formula	symmetry	case	theory	result
Al4SbP3	P21	-	HISS	volume 20.4 Å³/atom
Si_Al or Si_Ga at the AlN/GaN(0001) interface	-	2.85×10¹⁴ per cm²	r2SCAN	segregation energy (from the interior of GaN) 0.24 eV; segregation energy (from the interior of AlN) -0.51 eV; partition energy (inside AlN less inside GaN) 0.75 eV